Computed values

Crystal & Space group & Method & Result \\
\hline
Rb2NaGaSb2 & Ibam, #72 & r2SCAN+rVV10 & elastic tensor component C44 7.1 GPa; elastic tensor component C55 17.3 GPa; elastic tensor component C66 8.7 GPa \\
Ca2SnSe4 & Cmmm, #65 & r2SCAN+rVV10 & elastic tensor component C44 20.7 GPa; elastic tensor component C55 34.5 GPa; elastic tensor component C66 19.5 GPa \\
Mg2NiIr3Si4 & P-4m2, #115 & r²SCAN & elastic tensor component C11 207 GPa; elastic tensor component C12 134 GPa; elastic tensor component C13 142 GPa; elastic tensor component C33 301 GPa; elastic tensor component C44 51.1 GPa; elastic tensor component C66 71.4 GPa \\
Ga3AlN4 & Pm & r²SCAN & elastic tensor component C11 404 GPa; elastic tensor component C12 97.5 GPa; elastic tensor component C13 97.4 GPa; elastic tensor component C22 375 GPa; elastic tensor component C23 135 GPa; elastic tensor component C33 373 GPa \\
Sc8Ga2Sn & C2/m, #12 & r²SCAN & elastic tensor component C44 44.1 GPa; elastic tensor component C55 23.7 GPa; elastic tensor component C66 54.4 GPa; elastic tensor component C15 -7.7 GPa; elastic tensor component C25 10.2 GPa; elastic tensor component C35 -11.2 GPa \\
MgCoP & Pnma, #62 & r²SCAN & elastic tensor component C11 257 GPa; elastic tensor component C12 48.8 GPa; elastic tensor component C13 67.7 GPa; elastic tensor component C22 257 GPa; elastic tensor component C23 104 GPa; elastic tensor component C33 240 GPa \\
ordered AgInSe1.5S0.5 & C2, #5 & r2SCAN+rVV10 & elastic tensor component C11 60.8 GPa; elastic tensor component C12 39.8 GPa; elastic tensor component C13 21.9 GPa; elastic tensor component C22 60.6 GPa; elastic tensor component C23 34.5 GPa; elastic tensor component C33 41.2 GPa \\
Sc4GeAsSe2 & P2/m, #10 & r²SCAN & elastic tensor component C11 159 GPa; elastic tensor component C12 44.9 GPa; elastic tensor component C13 52.5 GPa; elastic tensor component C22 158 GPa; elastic tensor component C23 53.1 GPa; elastic tensor component C33 146 GPa \\
La2RhZn2 & C2/m, #12 & r²SCAN & elastic tensor component C11 78.5 GPa; elastic tensor component C12 47.7 GPa; elastic tensor component C13 41.7 GPa; elastic tensor component C22 88.5 GPa; elastic tensor component C23 47.0 GPa; elastic tensor component C33 84.8 GPa \\
Ti2MoC2 & C2/m & r²SCAN & elastic tensor component C46 -9.5 GPa \\
SbAsTe3 & Pnma & r2SCAN+rVV10 & elastic tensor component C11 39.5 GPa; elastic tensor component C12 22.3 GPa; elastic tensor component C13 25.8 GPa; elastic tensor component C22 70.9 GPa; elastic tensor component C23 14.2 GPa; elastic tensor component C33 25.9 GPa \\
Nb2NiRh3 & Cmmm & r²SCAN & elastic tensor component C44 78.4 GPa; elastic tensor component C55 94.0 GPa; elastic tensor component C66 128 GPa \\
C12H22CaO14 & C2, #5 & r2SCAN+rVV10 & elastic tensor component C46 0.0 GPa \\
ZrAuIn & F-43m, #216 & r²SCAN & elastic tensor component C11 179 GPa; elastic tensor component C12 89.1 GPa; elastic tensor component C44 64.7 GPa \\
TaRh3Zn2 & Cmmm, #65 & r²SCAN & elastic tensor component C11 352 GPa; elastic tensor component C12 121 GPa; elastic tensor component C13 173 GPa; elastic tensor component C22 339 GPa; elastic tensor component C23 183 GPa; elastic tensor component C33 278 GPa \\
Ba3Sr2LaTe6 & C2/m & r2SCAN+rVV10 & elastic tensor component C11 88.7 GPa; elastic tensor component C12 11.3 GPa; elastic tensor component C13 14.4 GPa; elastic tensor component C22 65.4 GPa; elastic tensor component C23 37.5 GPa; elastic tensor component C33 62.3 GPa \\
CuAgAu4 & C2/m, #12 & r²SCAN & elastic tensor component C44 41.0 GPa; elastic tensor component C55 23.9 GPa; elastic tensor component C66 37.1 GPa; elastic tensor component C15 6.8 GPa; elastic tensor component C25 7.3 GPa; elastic tensor component C35 -13.9 GPa \\
Ni6Zn5Ga & P2/m, #10 & r²SCAN & elastic tensor component C44 92.0 GPa; elastic tensor component C55 42.7 GPa; elastic tensor component C66 101 GPa; elastic tensor component C15 -29.8 GPa; elastic tensor component C25 28.0 GPa; elastic tensor component C35 -0.7 GPa \\
Mg4MnO5 & C2/m, #12 & r2SCAN+U & elastic tensor component C44 127 GPa; elastic tensor component C55 117 GPa; elastic tensor component C66 100 GPa; elastic tensor component C15 6.7 GPa; elastic tensor component C25 15.4 GPa; elastic tensor component C35 -24.9 GPa \\
Sn5Te7 & P-3m1, #164 & r2SCAN+rVV10 & elastic tensor component C11 60.1 GPa; elastic tensor component C12 28.6 GPa; elastic tensor component C13 24.8 GPa; elastic tensor component C33 37.2 GPa; elastic tensor component C14 3.9 GPa \\
RbFe(HPO3)2 & P63mc, #186 & r2SCAN+U & elastic tensor component C11 170 GPa; elastic tensor component C12 58.7 GPa; elastic tensor component C13 21.7 GPa; elastic tensor component C33 40.3 GPa; elastic tensor component C44 14.1 GPa \\
Y4SnTe4 & C2/m, #12 & r2SCAN+rVV10 & elastic tensor component C44 24.8 GPa; elastic tensor component C55 26.4 GPa; elastic tensor component C66 38.3 GPa; elastic tensor component C15 -1.5 GPa; elastic tensor component C25 -6.2 GPa; elastic tensor component C35 17.2 GPa \\
MgZr2 & R-3m, #166 & r²SCAN & elastic tensor component C11 131 GPa; elastic tensor component C12 44.8 GPa; elastic tensor component C13 38.0 GPa; elastic tensor component C33 144 GPa; elastic tensor component C44 44.2 GPa; elastic tensor component C14 4.3 GPa \\
Cr(SO4)2 & P1, #1 & r2SCAN+U & elastic tensor component C44 36.0 GPa; elastic tensor component C55 36.4 GPa; elastic tensor component C66 24.2 GPa; elastic tensor component C14 5.9 GPa; elastic tensor component C15 3.1 GPa; elastic tensor component C16 1.2 GPa \\